DFT results

Na2SrZn2S4 (C2/m, no. 12) by r²SCAN -> magnitude of the Sr quadrupole coupling constant 42.7 MHz, position of the highest-frequency peak in the strontium NQR spectrum 6.96 MHz, electric field gradient (EFG) V_zz at zinc nuclei -5.26 ×10²¹ V/m², Zn quadrupolar asymmetry parameter η_Q 0.03, magnitude of the Zn quadrupole coupling constant 15.5 MHz, position of the highest-frequency peak in the zinc NQR spectrum 4.66 MHz
Mg4Cu2Zn (R-3m, no. 166) by r²SCAN -> Cu 3d PDOS at E_F (states/eV/Cu atom) 0.040, Zn 3d PDOS at E_F (states/eV/Zn atom) 0.005
ErCu4Zn (F-43m, no. 216), on the lattice of ScCu4Zn by HISS -> total magnetic moment per atom 0.5 μB per atom
rhombohedral potassium iodate by r²SCAN -> hole effective mass m_h* in the (001) plane 0.90 m_0, hole effective mass along the c axis 0.65 m_0
Co83B17 glass by r²SCAN (remark: a learned potential made the glass; some cells are partly ordered) -> harmonic vibrational heat capacity per unit mass at 100 K 0.226 kJ/(kg K), harmonic vibrational heat capacity per unit mass at 150 K 0.319 kJ/(kg K), harmonic vibrational heat capacity per unit mass at 200 K 0.373 kJ/(kg K), harmonic vibrational heat capacity per unit mass at 250 K 0.407 kJ/(kg K), harmonic vibrational heat capacity per unit mass at 300 K 0.428 kJ/(kg K), harmonic vibrational heat capacity per unit mass at 400 K 0.453 kJ/(kg K)
C18H13AuFP (P-1, no. 2) by r2SCAN+rVV10 -> electric field gradient (EFG) V_zz at phosphorus nuclei -7.02 ×10²¹ V/m², P quadrupolar asymmetry parameter η_Q 0.11, electric field gradient (EFG) V_zz at fluorine nuclei 26.5 ×10²¹ V/m², F quadrupolar asymmetry parameter η_Q 0.18
GeCu2O4 (Fddd, no. 70) by HSE -> total magnetic moment per atom 0.0 μB per atom
Hf2TaCoSi4 (Pmm2, no. 25) by PBEsol+DMFT -> largest paramagnetic-state d-shell local moment at long times 0.077 μ_B, instantaneous d-shell moment (maximum over sites) 1.331 μ_B, QP mass enhancement 1.055
Mg2FeIrP2 (Ibam, no. 72) by r²SCAN -> minimum iron–phosphorus bond distance d_min 2.28 angstrom, minimum iridium–phosphorus bond distance d_min 2.45 angstrom, minimum magnesium–phosphorus bond distance d_min 2.60 angstrom
AcIn(PO4)2 (P-3, no. 147) by r2SCAN + spin-orbit coupling -> SOC-induced valence-band spin splitting 0.00 meV, spin-splitting parameter α of the valence band 0.00 eV Å, spin splitting Δ_CB 0.00 meV, conduction band spin splitting parameter α_c 0.00 eV Å
SrHfSi3O9 (P-6c2, no. 188) by r²SCAN (remark: without LO-TO splitting) -> highest optical phonon frequency at Γ 1121 1/cm
Pt(111) on LaInO3(001) (orthorhombic perovskite structure) by r2SCAN+rVV10 (remark: this method failed a lab check: a work of adhesion's change between two substrates) -> separation work 1.79 J/m2, adhesion energy W_ad (capped at twice the metal's surface energy) 1.79 J/m2, contact angle θ 99 degrees